Simulation summary

crystal, symmetry, case, theory, remark, result
Sc₄PdAu₂Ga, R3̄m, -, MACE-MPA-0 (machine-learned potential), -, lowest optical phonon at the zone centre (negative if imaginary) 41.62 cm⁻¹
Li₃TeSe₃Cl, R3m, -, r2SCAN+rVV10, -, mean Bader charge (Li) 0.89 e; mean Bader charge (Te) 0.81 e; mean Bader charge (Se) -0.86 e; mean Bader charge (Cl) -0.89 e
CuNb₃O₈, P2₁/c, "Nb-site vacancy (VNb), site 4e at 0.25 0.75 0.42", r2SCAN with HSE06 band edges, further charges may be stable, transition level above valence band (-3/-4) 0.32 eV; transition level below conduction band (-3/-4) 1.46 eV; transition level above valence band (-4/-5) 1.09 eV; transition level below conduction band (-4/-5) 0.68 eV
BaPd₆Al₁₂, R3̄m, -, r²SCAN, -, quadrupole coupling size (Pd) 29.4 MHz; highest NQR line (Pd) 7.83 MHz
C₁₆H₁₈ClNO, P1̄, -, r2SCAN+rVV10, -, energy above hull 181 meV/atom; cohesive energy 4.84 eV/atom; density 1.40 g/cm³
amorphous Si91Sc9 oxynitride with 32% N, -, -, a learned potential, -, density 2.646 g/cm³; number density 77.121 atoms/nm³; mean coordination of the cations 4.113
titania, -, "diffusion of interstitial Sn, anatase, charge state +4", HSE, "In r2SCAN a form with the displaced host atom further from the guest, or the host further rearranged, lies up to 0.2 eV below the lowest compact form; this method missed its lab check", migration barrier (in all three dimensions) 1.61 eV
C₁₂H₁₂CuN₁₂, C2/c, -, r2SCAN+rVV10, -, energy above hull 306 meV/atom; cohesive energy 4.81 eV/atom; density 1.82 g/cm³
BaSn₂S₃, P3̄m1, -, PET-MAD-S 1.6 (machine-learned potential), without LO-TO splitting, highest zone-center phonon frequency 240 cm⁻¹
Ba₃LaIrO₆, R3̄c, -, r²SCAN, -, nearest neighbours (Ir–O) 2.13 Å; nearest neighbours (La–O) 2.42 Å; nearest neighbours (Ba–O) 2.73 Å
Be/AlGaAs₂(110) stack, -, -, r²SCAN, -, interface energy 1.73 J/m²
K₂NiPuO₆, I4/mmm, -, r2SCAN+U shifted to the HSE06 gap, -, calculated onset above band gap 0.22 eV; onset of direct absorption at 10 per μm 1.33 eV; direct absorption at 589 nm 19 per μm; efficiency of an ideal solar cell 0.5 μm thick by direct absorption 25.8 %
Al₃Cu₃SeS₅, P31m, -, GGA-PBEsol, -, formation energy -0.72 eV per atom
Rb₄Ac₃PuS₈, R3̄m, -, r2SCAN+rVV10, -, energy above hull 10 meV/atom; cohesive energy 4.81 eV/atom; density 5.02 g/cm³; formation energy with spin-orbit coupling -2.109 eV/atom
Tl₂Cr₂GeS₆, C2/m, -, r²SCAN, -, field gradient Vzz (Ge) -0.89 ×10²¹ V/m²; field gradient's asymmetry (Ge) 0.97; quadrupole coupling size (Ge) 4.24 MHz; highest NQR line (Ge) 0.649 MHz
Au2SeS, Cm, at 600 K, r2SCAN+rVV10, -, lattice thermal conductivity 4.0 W/(m K); isotopically pure lattice thermal conductivity 4.0 W/(m K); lattice thermal conductivity in 100 nm grains 3.1 W/(m K); lattice thermal diffusivity 2.2 mm²/s; isochoric heat capacity 1.81 MJ/(m³ K); heat capacity weighted anharmonic linewidth percent of frequency 1.8